Calculated properties

AlAs0.9375Sb0.0625/GaAs heterojunction, coherently strained to (001)-oriented AlAs0.9375Sb0.0625 by HSE06+SOC -> conduction-band offset (GaAs minus AlAs0.9375Sb0.0625) -0.180 eV, valence-band offset (AlAs0.9375Sb0.0625 minus GaAs) -0.483 eV, calculated E_g(AlAs0.9375Sb0.0625) 1.86 eV, calculated E_g(GaAs) 1.19 eV